{"compound": "sodium scandium aluminum sulfide Na4Sc3AlS8", "space_group": "R-3m, No. 166", "method": "DFT-r2SCAN", "average electron effective mass [m_0]": 0.55}